1. La2AuAl7 in P4mm: PET-OMAD-S (machine-learned potential) unit cell volume (10 atoms) 204.2 Å³